DFT-r2SCAN run on Ba3Lu2IrO9 in No. 164, 193Ir Mössbauer spectrum finished: chemical isomer shift of Ir relative to iridium metal = 0.83 mm/s
DFT-r2SCAN run on SrIrSiO6 in P312, 193Ir Mössbauer spectrum finished: chemical isomer shift of Ir relative to iridium metal = 0.77 mm/s
DFT-r2SCAN run on ScIrH3 in No. 63, 193Ir Mössbauer spectrum finished: chemical isomer shift of Ir relative to iridium metal = 0.45 mm/s
DFT-r2SCAN run on MgIr2Ge in Cmcm, 193Ir Mössbauer spectrum finished: chemical isomer shift of Ir relative to iridium metal = -0.75 mm/s
DFT-r2SCAN run on IrAuSn2 in No. 164, 193Ir Mössbauer spectrum finished: chemical isomer shift of Ir relative to iridium metal = -0.20 mm/s
DFT-r2SCAN run on Co3Ir2 in No. 166, 193Ir Mössbauer spectrum finished: chemical isomer shift of Ir relative to iridium metal = 0.72 mm/s
DFT-r2SCAN run on IrPd3 in No. 139, 193Ir Mössbauer spectrum finished: chemical isomer shift of Ir relative to iridium metal = -0.16 mm/s
DFT-r2SCAN run on Hf3NiIr2GaAl2 in Amm2, 193Ir Mössbauer spectrum finished: chemical isomer shift of Ir relative to iridium metal = 1.47 mm/s
DFT-r2SCAN run on Li4CoIrO6 in No. 5, 193Ir Mössbauer spectrum finished: chemical isomer shift of Ir relative to iridium metal = 0.02 mm/s
DFT-r2SCAN run on Y5Ir2Zn in No. 140, 193Ir Mössbauer spectrum finished: chemical isomer shift of Ir relative to iridium metal = 2.53 mm/s
r2SCAN+rVV10 run on BaCa2Ir in No. 63, 193Ir Mössbauer spectrum finished: chemical isomer shift of Ir relative to iridium metal = 2.23 mm/s
DFT-r2SCAN run on Sc2RhIr in P4/mmm, 193Ir Mössbauer spectrum finished: chemical isomer shift of Ir relative to iridium metal = 1.16 mm/s